1. CsGeSb [P3m1]: DFT (r2SCAN) unit cell volume (Z = 1) 109.0 Å³
2. ordered Sn₀.₀₆₂₅Ge₀.₈₁₂₅Si₀.₁₂₅ [P3m1]: DFT (r2SCAN) unit cell volume (16 atoms) 370.2 Å³
3. K₃GaWN₄ [Pnna]: DFT (PBEsol) unit cell volume 662.4 Å³, number of atoms in the cell 36
4. SnO2 [Pbca]: DFT (PBEsol) unit cell volume (Z = 8) 305.5 Å³, volume per atom 12.73 Å³
5. Cr₃W₆Ta₂ [C2/m]: hybrid DFT (HSE06) unit cell volume 331.9 Å³, number of atoms in the cell 22
6. Cd₂MgSe₃ [P3m1]: DFT (PBE) unit cell volume (6 atoms) 171.6 Å³
7. MgV2Se4 [C2/m]: DFT (r2SCAN) unit cell volume 287.8 Å³, number of formula units Z 2, volume per atom 20.56 Å³
8. RuOs₃O₈ [Immm]: DFT (r2SCAN) unit cell volume 254.6 Å³, number of atoms in the cell 24
9. vanadium antimonate [P1]: r2SCAN+rVV10 unit cell volume (18 atoms) 207.5 Å³, volume per atom 11.53 Å³
10. W4Al4Bi3Sb [Imm2]: PET-OMat-S (machine-learned potential) unit cell volume 445.4 Å³, number of formula units Z 2
11. TaMnPd₆ [P4/mmm]: DFT (PBEsol) unit cell volume 117.2 Å³, number of atoms in the cell 8
12. CdOI₂ [P3]: r2SCAN+rVV10 unit cell volume 366.8 Å³, number of atoms in the cell 12, volume per atom 30.57 Å³
13. Ca₂Al₃ [R3̄m]: DFT (r2SCAN) unit cell volume (hexagonal axes) 1060 Å³, number of atoms in the cell 45
14. MnTiO3 [Imma]: DFT-LDA (remark: not the ground state) unit cell volume 200.0 Å³, number of atoms in the cell 20
15. La₂NSF [C2/m]: DFT (r2SCAN) unit cell volume (Z = 4) 428.6 Å³
16. Al3PAs2 [P3m1]: DFT (r2SCAN) unit cell volume (Z = 1) 132.5 Å³
17. Li₁₆Nb₂N₈O [R3̄]: SevenNet-l3i5 (machine-learned potential) unit cell volume (hexagonal axes) 797.8 Å³, number of atoms in the cell 81
18. B3 calcium telluride: TM unit cell volume (8 atoms) 349.3 Å³, volume per atom 43.66 Å³
19. Si₃P₂S₇ [C2]: optB86b-vdW unit cell volume 601.7 Å³, number of atoms in the cell 24
20. Na3CrZr2S6 [C2/m]: DFT (r2SCAN) unit cell volume (Z = 2) 473.3 Å³
21. Sc4RuAl [C2/c]: DFT (r2SCAN) unit cell volume (24 atoms) 522.2 Å³, volume per atom 21.76 Å³
22. hcp niobium [P6₃/mmc]: AM05 unit cell volume 36.13 Å³, number of atoms in the cell 2
23. Ruddlesden-Popper barium orthostannate [I4/mmm]: DFT (PBEsol) unit cell volume (14 atoms) 227.0 Å³
24. CaLa₂O₄ [Fd3̄m]: DFT (PBEsol) unit cell volume (56 atoms) 1020 Å³
25. Nb3Ta4Mo [P4/mmm]: DFT (PBEsol) unit cell volume 138.0 Å³, number of formula units Z 1
26. InSbTe₄ [C2/m]: PET-OMAD-S (machine-learned potential) unit cell volume (12 atoms) 359.2 Å³
27. MgBe3Te4 [Pmn21]: r2SCAN+rVV10 unit cell volume (16 atoms) 399.2 Å³
28. Ba₂SrUO₆ [Fm3̄m]: DFT (r2SCAN) unit cell volume (40 atoms) 708.0 Å³
29. Zn2SeTe [R3m]: DFT (PBEsol) unit cell volume (hexagonal axes) 603.5 Å³, number of formula units Z 6
30. NiPd₄Zn₃ [P4/mmm]: DFT (r2SCAN) unit cell volume (8 atoms) 109.0 Å³
31. HfGeSi₄N₈ [Pm]: DFT (PBEsol) unit cell volume (14 atoms) 164.3 Å³, volume per atom 11.73 Å³
32. PdPtOCl2 [C2/c]: DFT (r2SCAN) unit cell volume (Z = 4) 408.7 Å³, volume per atom 20.43 Å³